Computed values

formula	symmetry	case	method	remark	result
SrMgB₂O₅	P2₁/c	native oxygen interstitial, optimal growth conditions for forming the defect	r2SCAN with HSE06 band edges	further charges may be stable	E_form at the VBM (q = 0) 2.59 eV; E_form at the VBM (q = -1) 5.01 eV; E_form at the VBM (q = -2) 7.70 eV
β-Zn3(PO4)2	P21/c	-	r2SCAN shifted to the HSE06 gap	-	absorption threshold for vertical transitions at α = 1 μm⁻¹ 6.46 eV; theoretical onset–gap separation (E_onset − E_gap) 0.95 eV; absorption threshold for vertical transitions at α = 10 μm⁻¹ 7.28 eV; α_dir(589 nm) 0.00 per μm; η_max of an ideal 0.5 μm thick solar cell (direct transitions only) 0.0 %
BSe	P6₃/mmc	-	HSE	-	mean atomic volume 18.5 Å3/atom
BaAg2SnSe2S2	C2	-	r2SCAN+rVV10	-	elastic constant C44 18.7 GPa; elastic constant C55 20.5 GPa; elastic constant C66 15.9 GPa; elastic constant C15 -9.8 GPa; elastic constant C25 -7.9 GPa; elastic constant C35 -11.0 GPa
ZnC₄N₂S₄O₈F₁₂	P2₁/c	-	r2SCAN+rVV10	-	band-gap shift per unit pressure 65.1 meV/GPa; theoretical volumetric deformation potential of the energy gap -1.00 eV; theoretical hydrostatic deformation potential of the lowest direct gap (dE/d ln V) -1.09 eV; incompressibility K 15.4 GPa
silver copper platinum fluoride AgCuPtF₆	P4₂nm	-	r2SCAN+U	-	energy above the convex hull 121 meV atom⁻¹; D_calc 6.29 g/cm3; formation energy per atom including spin-orbit coupling -1.469 eV atom⁻¹
Ni₄GeP	Pnma	-	r²SCAN	-	Drude plasma energy ħΩ_p 3.63 eV; rms electron group velocity at EF 3.75 ×10⁵ m/s; interconnect figure of merit ρλ 16.2 ×10⁻¹⁶ Ω m²; lowest plasma frequency ωp 3.12 eV; maximum plasma energy ħω_p 4.04 eV; ρλ along the most favorable axis 12.0 ×10⁻¹⁶ Ω m²
UFe2Si2	I4/mmm	+2.25% biaxial strain in the (001) plane, other dimensions held	LDA	doubtful	strain energy 21.25 meV atom⁻¹; average in-plane stress (σxx + σyy)/2 (tensile > 0) 10.54 GPa
gold cobalt sulfide AuCoS₂	R3̄m	-	PBEsol+U	doubtful: the gap is so narrow that the bands may be inverted	effective mass of electrons 0.52 m₀
calcium nitride Ca₃N₂	C2/m	-	r²SCAN	-	root-mean-square displacement of calcium atoms along a at 298 K 0.102 Å; rms displacement u_rms of Ca along [010] at T = 298 K 0.098 Å; 298 K rms displacement ⟨u_c²⟩^(1/2) of calcium atoms 0.093 Å; root-mean-square displacement of nitrogen atoms along a at 298 K 0.105 Å; rms displacement u_rms of N along [010] at T = 298 K 0.094 Å; 298 K rms displacement ⟨u_c²⟩^(1/2) of nitrogen atoms 0.099 Å
Eu2AmTaO6	P21/c	-	r²SCAN	-	energy above the convex hull 7 meV atom⁻¹; cohesive energy per atom 6.43 eV atom⁻¹; D_calc 9.46 g/cm3; formation energy per atom including spin-orbit coupling -3.274 eV atom⁻¹
2H-BaCoO₃	-	-	r2SCAN+U	-	current spin polarization along the optimal direction 0.00 %; maximum altermagnetic splitting ΔE_max 0.00 eV; average altermagnetic (AM) splitting of opposite-spin bands 0.000 eV; E(lowest non-altermagnetic order) − E(lowest altermagnetic order) -29.0 meV per magnetic atom